Calculated properties

Compound	Symmetry	Functional	Remark	Result
Ge5Te6	C2	r²SCAN	-	magnetic moment per formula unit 0.00 μB
Y4ThN5	I4/m	r²SCAN	-	total spin moment 0.00 μB per formula unit
ZnBe3Te4	#121	r2SCAN+rVV10	-	total spin moment 0.00 μB/formula unit
sodium tetrafluoroberyllate (Na2BeF4)	#70	PBE	-	net magnetic moment 0.00 μB per formula unit
SrCaMg2Al2	Imm2	r²SCAN	-	magnetic moment 0.00 μB/formula unit
MnIr2Al4	#71	r²SCAN	-	net magnetic moment 0.00 μB per formula unit
elpasolite Cs2KInF6	Fm-3m	PBE	-	magnetic moment per formula unit 0.00 μB
CoNiSn	#216	LDA	not the ground state	net moment per formula unit 1.32 μB
Cu2MnSiSe4	#7	r2SCAN+rVV10	-	net magnetic moment 0.00 μB per formula unit
Fe2NiPd	#65	PBEsol	another spin order may be lower	total spin moment 6.41 μB per formula unit
NaLiMg3Sn2	#12	r²SCAN	-	total magnetic moment per formula unit 0.00 μB
La2FeNiGa4	Amm2	PBE	another spin order may be lower	magnetic moment 2.01 μB/formula unit